Simulation summary

We ran r2SCAN meta-GGA on Fe3Co2Ga3 (R3m) and found that its magnetic moment is 9.88 μB/formula unit. When K2Zr11NbTe8 (Cmmm) is calculated with r2SCAN meta-GGA, the net moment per formula unit is 0.00 μB. We ran r2SCAN meta-GGA on Ti6Nb7Mo3Cu2 (P4mm) and found that its magnetic moment is 0.00 μB/formula unit. When Ru2VIn (Fm-3m) is calculated with r2SCAN+rVV10, the magnetic moment per formula unit is 0.00 μB. When P5N5Cl10 (P1) is calculated with r2SCAN+D4, the total magnetic moment per formula unit is 0.00 μB. When YCo3Ge2 (P6/mmm) is calculated with GGA-PBE, the net moment is 0.00 μB per formula unit. When MnAl2 (P4/mmm) is calculated with HSE03 (remark: other calculations of this phase find no net moment), the magnetic moment per formula unit is 3.00 μB. We ran rSCAN on VWCo2Sb2 (P-4m2) (remark: another spin order may be lower) and found that its total spin moment per formula unit is 2.98 μB.